Ba2H6MnO16P4 in No. 14; r2SCAN+U; net magnetic moment: 5.00 μB per formula unit
CoPt8 in No. 71; r²SCAN; net moment: 4.71 μB/formula unit
FePdB2 in Amm2; LDA (remark: another spin order may be lower); total magnetic moment: 0.88 μB/formula unit
Co3CuPt4 in No. 123; vdW-DF-cx; magnetic moment per formula unit: 6.99 μB
CoGe2Sc3 in No. 62; r²SCAN (remark: the magnetic order is undecided); magnetic moment per formula unit: 0.22 μB
AsRb3Se4 in No. 161; PBEsol; net magnetic moment: 0.00 μB per formula unit
AgCdKTe2 in No. 119; r²SCAN; net magnetic moment: 0.00 μB/formula unit
Co2Se3 in R-3; r²SCAN (remark: another spin order may be lower); magnetic moment: 1.18 μB/formula unit
Tl2PbCdTe4 in I-42m; HSEsol; net moment per formula unit: 0.00 μB
Ba2Fe2O5 in No. 40; r²SCAN; total spin moment: 0.00 μB per formula unit
MoO6RbV in No. 1; HSE06; net magnetic moment: 0.00 μB/formula unit
BrCl5Fr2Mn2 in No. 38; HSE06 (remark: not the ground state); total magnetic moment per formula unit: 10.0 μB